Calculated properties

formula; space group; functional; result
chromium germanide (Cr7Ge); Pm-3; r2SCAN; "unit-cell volume (8 atoms) 93.25 Å³; volume per atom 11.66 Å³"
cesium lanthanum oxide (CsLaO2); P6_3/mmc; SCAN+rVV10; unit-cell volume (Z = 2) 166.1 Å³